Within MACE-MPA-0 (machine-learned potential), CaSnZn2O4 in #10 is found to have a volume of the unit cell (8 atoms) of 101.5 Å³.